Computed values

| Formula | Space group | Theory | Result |
|---|---|---|---|
| InRuY | P6̄2m | r2SCAN meta-GGA | average atomic basin volume of yttrium from Bader analysis 15.7 Å^3; average atomic basin volume of ruthenium from Bader analysis 25.9 Å^3; average atomic basin volume of indium from Bader analysis 21.7 Å^3 |
| Ba2Ca3Si4 | C2/m | r2SCAN meta-GGA | average atomic basin volume of barium from Bader analysis 31.1 Å^3; average atomic basin volume of calcium from Bader analysis 16.6 Å^3; average atomic basin volume of silicon from Bader analysis 38.6 Å^3 |
| GaNiCoV | I4̄m2 | r2SCAN meta-GGA | average atomic basin volume of vanadium from Bader analysis 9.8 Å^3; average atomic basin volume of cobalt from Bader analysis 12.7 Å^3; average atomic basin volume of nickel from Bader analysis 13.0 Å^3; average atomic basin volume of gallium from Bader analysis 12.5 Å^3 |
| IrTbSi₃ | I4mm | r2SCAN meta-GGA | average atomic basin volume of terbium from Bader analysis 16.3 Å^3; average atomic basin volume of iridium from Bader analysis 26.2 Å^3; average atomic basin volume of silicon from Bader analysis 14.3 Å^3 |
| InBa₂F₇ | P2₁/c | r2SCAN meta-GGA | average atomic basin volume of barium from Bader analysis 23.1 Å^3; average atomic basin volume of indium from Bader analysis 11.2 Å^3; average atomic basin volume of fluorine from Bader analysis 14.8 Å^3 |
| Zr₄GeN₂ | Cmcm | r2SCAN meta-GGA | average atomic basin volume of zirconium from Bader analysis 14.6 Å^3; average atomic basin volume of germanium from Bader analysis 24.6 Å^3; average atomic basin volume of nitrogen from Bader analysis 13.1 Å^3 |
| Al₃CuRh₂ | Cmmm | r2SCAN meta-GGA | average atomic basin volume of rhodium from Bader analysis 22.8 Å^3; average atomic basin volume of copper from Bader analysis 16.2 Å^3; average atomic basin volume of aluminum from Bader analysis 5.7 Å^3 |
| Al₃PtZr₃Si₂ | P6̄2m | r2SCAN meta-GGA | average atomic basin volume of zirconium from Bader analysis 14.9 Å^3; average atomic basin volume of platinum from Bader analysis 31.9 Å^3; average atomic basin volume of aluminum from Bader analysis 8.3 Å^3; average atomic basin volume of silicon from Bader analysis 26.1 Å^3 |
| Ni₄La₂P₃ | I4̄m2 | r2SCAN meta-GGA | average atomic basin volume of lanthanum from Bader analysis 19.5 Å^3; average atomic basin volume of nickel from Bader analysis 14.0 Å^3; average atomic basin volume of phosphorus from Bader analysis 17.4 Å^3 |
| FeCaO₂I | C2/m | r²SCAN+U | average atomic basin volume of calcium from Bader analysis 13.8 Å^3; average atomic basin volume of iron from Bader analysis 8.9 Å^3; average atomic basin volume of oxygen from Bader analysis 14.7 Å^3; average atomic basin volume of iodine from Bader analysis 53.1 Å^3 |
| MgZn3W4O16 | P2 | r2SCAN meta-GGA | average atomic basin volume of magnesium from Bader analysis 4.7 Å^3; average atomic basin volume of zinc from Bader analysis 8.7 Å^3; average atomic basin volume of tungsten from Bader analysis 8.9 Å^3; average atomic basin volume of oxygen from Bader analysis 12.3 Å^3 |
| Hg₂K₂TeO₆ | C2/m | r2SCAN meta-GGA | average atomic basin volume of potassium from Bader analysis 19.3 Å^3; average atomic basin volume of mercury from Bader analysis 19.5 Å^3; average atomic basin volume of tellurium from Bader analysis 8.9 Å^3; average atomic basin volume of oxygen from Bader analysis 14.8 Å^3 |
| GaInK₂F₆ | R3̄ | r2SCAN meta-GGA | average atomic basin volume of potassium from Bader analysis 20.1 Å^3; average atomic basin volume of indium from Bader analysis 26.9 Å^3; average atomic basin volume of gallium from Bader analysis 6.5 Å^3; average atomic basin volume of fluorine from Bader analysis 15.8 Å^3 |
| Hf₂S₃ | Cc | r2SCAN meta-GGA | average atomic basin volume of hafnium from Bader analysis 12.8 Å^3; average atomic basin volume of sulfur from Bader analysis 24.7 Å^3 |
| Na2ZnBr4 | Pnma | r²SCAN+rVV10 | average atomic basin volume of sodium from Bader analysis 9.5 Å^3; average atomic basin volume of zinc from Bader analysis 13.8 Å^3; average atomic basin volume of bromine from Bader analysis 41.6 Å^3 |
| MnCu₂Rb₂Cl₆ | C2/m | r²SCAN+U+rVV10 | average atomic basin volume of rubidium from Bader analysis 28.0 Å^3; average atomic basin volume of copper from Bader analysis 14.9 Å^3; average atomic basin volume of manganese from Bader analysis 11.2 Å^3; average atomic basin volume of chlorine from Bader analysis 29.8 Å^3 |